DFT (PBEsol) gives AgPd2Zn (space group P4/mmm) (initialized in the P4/mmm phase) (remark: doubtful: differences from other cells or methods may come from unequal k-meshes, smearings or other settings) a G_VRH of 50.73 GPa and a Young's modulus E in the Hill approximation of 137.6 GPa.

PET-OMat-S (machine-learned potential) gives CoSb2O6 (space group P-31m) a G_VRH of 56.72 GPa, a Young's modulus E in the Hill approximation of 146.9 GPa, an elastic tensor component C11 of 267.4 GPa, an elastic tensor component C12 of 128.9 GPa, an elastic tensor component C13 of 57.56 GPa and an elastic tensor component C33 of 140.6 GPa.

SevenNet-0 (machine-learned potential) gives MnRu5Si4 (space group P4/mmm) (remark: not the ground state) a G_VRH of 62.38 GPa, a Young's modulus E in the Hill approximation of 173.2 GPa, an elastic tensor component C11 of 345.0 GPa, an elastic tensor component C12 of 203.9 GPa, an elastic tensor component C13 of 221.3 GPa and an elastic tensor component C33 of 352.1 GPa.

PET-OMAD-S (machine-learned potential) predicts that ordered CaGa2Sn0.5Ge0.5 (space group Cmmm) has a G_VRH of 28.61 GPa, a Young's modulus E in the Hill approximation of 72.40 GPa, a Poisson's ratio from the Hill-averaged bulk and shear moduli of 0.265, a longitudinal sound velocity v_l (polycrystalline) of 3.994 km s⁻¹, a shear sound speed (polycrystalline) of 2.257 km s⁻¹ and a Debye temperature from elastic wave velocities of 273.8 K.

PET-OMat-S (machine-learned potential) predicts that CuInSn (space group R-3m) has a G_VRH of 21.16 GPa, a Young's modulus E in the Hill approximation of 56.35 GPa, a total-energy difference E − E_F-43m of 2.04 meV per atom, a Poisson's ratio from the Hill-averaged bulk and shear moduli of 0.331, a longitudinal sound velocity v_l (polycrystalline) of 3.367 km s⁻¹ and a shear sound speed (polycrystalline) of 1.691 km s⁻¹.

SevenNet-l3i5 (machine-learned potential) predicts that TiCu5 (space group Cmmm) has a G_VRH of 34.68 GPa, a Young's modulus E in the Hill approximation of 95.81 GPa, a Poisson's ratio from the Hill-averaged bulk and shear moduli of 0.382, a longitudinal sound velocity v_l (polycrystalline) of 4.748 km s⁻¹, a shear sound speed (polycrystalline) of 2.078 km s⁻¹ and a Debye temperature from elastic wave velocities of 300.2 K.

PET-OMat-S (machine-learned potential) gives MoB4 (space group Immm) a G_VRH of 222.0 GPa, a Young's modulus E in the Hill approximation of 513.1 GPa, a Poisson's ratio from the Hill-averaged bulk and shear moduli of 0.156, a longitudinal sound velocity v_l (polycrystalline) of 10.04 km s⁻¹, a shear sound speed (polycrystalline) of 6.410 km s⁻¹ and a Debye temperature from elastic wave velocities of 1025 K.

PET-OMat-S (machine-learned potential) predicts that Mn3Pd4 (space group C2/m) (remark: not the ground state) has a G_VRH of 38.63 GPa, a Young's modulus E in the Hill approximation of 104.3 GPa, a Poisson's ratio from the Hill-averaged bulk and shear moduli of 0.350, a longitudinal sound velocity v_l (polycrystalline) of 4.273 km s⁻¹, a shear sound speed (polycrystalline) of 2.050 km s⁻¹ and a Debye temperature from elastic wave velocities of 276.8 K.

rVV10 gives AlSnTe3 (space group P-31m) a G_VRH of 7.98 GPa, a Young's modulus E in the Hill approximation of 21.79 GPa, an elastic tensor component C11 of 72.28 GPa, an elastic tensor component C12 of 27.81 GPa and an elastic tensor component C13 of 10.27 GPa.

MACE-MPA-0 (machine-learned potential) gives SrNiAs2 (space group Cmcm) a G_VRH of 30.16 GPa, a Young's modulus E in the Hill approximation of 79.23 GPa, a Poisson's ratio from the Hill-averaged bulk and shear moduli of 0.313, a longitudinal sound velocity v_l (polycrystalline) of 4.283 km s⁻¹, a shear sound speed (polycrystalline) of 2.233 km s⁻¹ and a Debye temperature from elastic wave velocities of 272.6 K.

PET-OMAD-S (machine-learned potential) predicts that BaPdCuGa (space group R3m) has a G_VRH of 17.27 GPa, a Young's modulus E in the Hill approximation of 46.79 GPa, an elastic tensor component C11 of 102.3 GPa, an elastic tensor component C12 of 52.60 GPa, an elastic tensor component C13 of 27.46 GPa and an elastic tensor component C33 of 76.08 GPa.

SevenNet-l3i5 (machine-learned potential) gives ScCuRhSi2 (space group I-4m2) a G_VRH of 41.88 GPa, a Young's modulus E in the Hill approximation of 114.7 GPa, an elastic tensor component C11 of 176.1 GPa, an elastic tensor component C12 of 125.7 GPa, an elastic tensor component C13 of 121.4 GPa and an elastic tensor component C33 of 229.1 GPa.

PET-OMat-S (machine-learned potential) predicts that RhPdCu6 (space group P4/mmm) has a G_VRH of 50.42 GPa, a Young's modulus E in the Hill approximation of 136.7 GPa, an elastic tensor component C11 of 187.3 GPa, an elastic tensor component C12 of 145.1 GPa, an elastic tensor component C13 of 141.4 GPa and an elastic tensor component C33 of 191.5 GPa.

PET-OMat-S (machine-learned potential) predicts that Ta2Zn3Al3 (space group Pmmm) has a G_VRH of 76.56 GPa, a Young's modulus E in the Hill approximation of 191.2 GPa, a Poisson's ratio from the Hill-averaged bulk and shear moduli of 0.249, a longitudinal sound velocity v_l (polycrystalline) of 5.164 km s⁻¹, a shear sound speed (polycrystalline) of 2.987 km s⁻¹ and a Debye temperature from elastic wave velocities of 396.3 K.

PET-OMat-S (machine-learned potential) gives K6H4IBr (space group C2/m) a G_VRH of 7.82 GPa, a Young's modulus E in the Hill approximation of 19.16 GPa, a Poisson's ratio from the Hill-averaged bulk and shear moduli of 0.226, a longitudinal sound velocity v_l (polycrystalline) of 3.257 km s⁻¹, a shear sound speed (polycrystalline) of 1.938 km s⁻¹ and a Debye temperature from elastic wave velocities of 206.4 K.

PET-MAD-S 1.6 (machine-learned potential) predicts that Cu2GaBTe2Se2 (space group C2) has a G_VRH of 32.65 GPa, a Young's modulus E in the Hill approximation of 83.75 GPa, a maximum zone-centre vibrational frequency of the computational cell of 500.9 cm-1, a mixing enthalpy with respect to I-4 Cu2GaBSe4 and I-4 Cu2GaBTe4 of 24.64 meV per atom, a Poisson's ratio from the Hill-averaged bulk and shear moduli of 0.282 and a longitudinal sound velocity v_l (polycrystalline) of 4.277 km s⁻¹.

PET-OMAD-S (machine-learned potential) gives ZrPd2Zn (space group P63/mmc) a G_VRH of 41.89 GPa, a Young's modulus E in the Hill approximation of 114.5 GPa, an elastic tensor component C11 of 206.7 GPa, an elastic tensor component C12 of 120.0 GPa, an elastic tensor component C13 of 98.78 GPa and an elastic tensor component C33 of 240.6 GPa.

MACE-MPA-0 (machine-learned potential) predicts that Gd2HfN2S2 (space group I4/mmm) has a G_VRH of 74.75 GPa, a Young's modulus E in the Hill approximation of 189.2 GPa, an elastic tensor component C11 of 275.3 GPa, an elastic tensor component C12 of 79.13 GPa, an elastic tensor component C13 of 62.24 GPa and an elastic tensor component C33 of 255.2 GPa.

DFT (PBEsol) gives NaZnPbSb (space group F-43m) a G_VRH of 4.70 GPa, a Young's modulus E in the Hill approximation of 13.53 GPa, an elastic tensor component C11 of 46.19 GPa, an elastic tensor component C12 of 32.24 GPa, an elastic tensor component C44 of 3.59 GPa and a Poisson's ratio from the Hill-averaged bulk and shear moduli of 0.439.

r2SCAN meta-GGA predicts that Cs2TaBrCl3I2 (space group Fmm2) has a G_VRH of 5.93 GPa, a Young's modulus E in the Hill approximation of 15.01 GPa, a mixing enthalpy with respect to I4/mmm Cs2TaCl4I2 and I4/mmm Cs2TaBr4I2 of 0.572 meV per atom, a Poisson's ratio from the Hill-averaged bulk and shear moduli of 0.265, a longitudinal sound velocity v_l (polycrystalline) of 2.043 km s⁻¹ and a shear sound speed (polycrystalline) of 1.155 km s⁻¹.

PET-OMAD-S (machine-learned potential) predicts that VGeP (space group I4mm) has a G_VRH of 134.2 GPa, a Young's modulus E in the Hill approximation of 310.7 GPa, an elastic tensor component C11 of 318.5 GPa, an elastic tensor component C12 of 90.16 GPa, an elastic tensor component C13 of 59.76 GPa and an elastic tensor component C33 of 307.1 GPa.

EAM (force field) gives Co3PtNi2 (space group P2/m) a G_VRH of 62.97 GPa, a Young's modulus E in the Hill approximation of 169.7 GPa, a Poisson's ratio from the Hill-averaged bulk and shear moduli of 0.348, a longitudinal sound velocity v_l (polycrystalline) of 4.786 km s⁻¹, a shear sound speed (polycrystalline) of 2.312 km s⁻¹ and a Debye temperature from elastic wave velocities of 342.8 K.

PET-OMAD-S (machine-learned potential) predicts that HfAg2In (space group Fm-3m) has a G_VRH of 24.77 GPa, a Young's modulus E in the Hill approximation of 69.25 GPa, an elastic tensor component C11 of 119.8 GPa, an elastic tensor component C12 of 109.3 GPa, an elastic tensor component C44 of 59.79 GPa and a Poisson's ratio from the Hill-averaged bulk and shear moduli of 0.398.

DFT (PBEsol) gives AuAlTe2 (space group I-42d) a G_VRH of 19.89 GPa, a Young's modulus E in the Hill approximation of 53.45 GPa, an elastic tensor component C11 of 74.31 GPa, an elastic tensor component C12 of 48.36 GPa and an elastic tensor component C13 of 48.94 GPa.

MACE-MPA-0 (machine-learned potential) predicts that Zn2GaBiO6 (space group R3) has a G_VRH of 58.53 GPa, a Young's modulus E in the Hill approximation of 156.9 GPa, an elastic tensor component C11 of 267.8 GPa, an elastic tensor component C12 of 137.0 GPa, an elastic tensor component C13 of 110.2 GPa and an elastic tensor component C33 of 232.6 GPa.

PET-OMat-S (machine-learned potential) gives Gd2MoO2 (space group I4/mmm) a G_VRH of 28.43 GPa, a Young's modulus E in the Hill approximation of 68.56 GPa, an elastic tensor component C11 of 91.85 GPa, an elastic tensor component C12 of 39.74 GPa, an elastic tensor component C13 of 21.55 GPa and an elastic tensor component C33 of 39.73 GPa.

PBEsol+D3(BJ) predicts that Cd2HgSSe2 (space group P3m1) has a G_VRH of 13.28 GPa, a Young's modulus E in the Hill approximation of 37.07 GPa, an elastic tensor component C11 of 81.50 GPa, an elastic tensor component C12 of 49.40 GPa, an elastic tensor component C13 of 45.32 GPa and an elastic tensor component C33 of 87.28 GPa.

SevenNet-0 (machine-learned potential) gives FeCo3Ni2 (space group Cmmm) a G_VRH of 52.87 GPa, a Young's modulus E in the Hill approximation of 141.2 GPa, a Poisson's ratio from the Hill-averaged bulk and shear moduli of 0.335, a longitudinal sound velocity v_l (polycrystalline) of 4.899 km s⁻¹, a shear sound speed (polycrystalline) of 2.440 km s⁻¹ and a Debye temperature from elastic wave velocities of 367.5 K.

DFT (PBEsol) gives B1 CsI a G_VRH of 4.45 GPa, a Young's modulus E in the Hill approximation of 11.63 GPa, an elastic tensor component C11 of 24.98 GPa, an elastic tensor component C12 of 2.59 GPa, an elastic tensor component C44 of 2.13 GPa and a maximum zone-centre vibrational frequency of the computational cell of 64.41 cm-1. Measurements on CsI (cubic, Pm-3m) find a shear modulus of 7.1 GPa (293 K, polycrystal average from single-crystal data) and a Young's modulus of 18 GPa (polycrystal, 293 K).

PET-OMAD-S (machine-learned potential) predicts that Ti2SiGe (space group Pmmm) has a G_VRH of 37.60 GPa, a Young's modulus E in the Hill approximation of 102.7 GPa, a Poisson's ratio from the Hill-averaged bulk and shear moduli of 0.366, a longitudinal sound velocity v_l (polycrystalline) of 5.684 km s⁻¹, a shear sound speed (polycrystalline) of 2.614 km s⁻¹ and a Debye temperature from elastic wave velocities of 357.0 K.

SevenNet-l3i5+D3(BJ) (machine-learned potential) gives Mg2CdTeO6 (space group R3) a G_VRH of 54.49 GPa, a Young's modulus E in the Hill approximation of 143.6 GPa, an elastic tensor component C11 of 226.4 GPa, an elastic tensor component C12 of 106.5 GPa, an elastic tensor component C13 of 78.36 GPa and an elastic tensor component C33 of 209.7 GPa.

SevenNet-l3i5 (machine-learned potential) gives KB2BiO6 (space group R-3) a G_VRH of 24.96 GPa, a Young's modulus E in the Hill approximation of 63.09 GPa, an elastic tensor component C11 of 121.4 GPa, an elastic tensor component C12 of 31.65 GPa, an elastic tensor component C13 of 26.06 GPa and an elastic tensor component C33 of 43.00 GPa.